crystal & symmetry & theory & remark & result \\
\hline
Al$_2$B$_2$EuO$_7$ & R$\bar{3}$c, #167 & PBE+U & another spin order may be lower & total spin moment per formula unit 7.00 μB \\
Fe13Ga3 & Amm2 & PBEsol+SOC & - & magnetic moment per formula unit 29.95 μB \\
Cs2Sc(HPO3)2Cl & P-3 & DFT-r2SCAN & - & magnetic moment 0.00 μB per formula unit \\
V8O9 & P-1 & DFT-HSE06 & - & net moment per formula unit 0.00 μB \\